Calculated properties

WTiCGe in R3m by DFT (PBE) → cell volume V (hexagonal axes) 163.7 Å³, number of formula units Z 3
HfTi2W3N6 in P3m1 by r2SCAN meta-GGA → cell volume V (Z = 1) 122.7 Å³, volume per atom 10.23 Å³
InBiTa2O8 in P-1 by DFT (PBEsol) → cell volume V (Z = 2) 304.0 Å³
CuPdNiGa in F-43m by PET-OMat-S (machine-learned potential) → cell volume V 208.0 Å³, number of formula units Z 4, volume per atom 13.00 Å³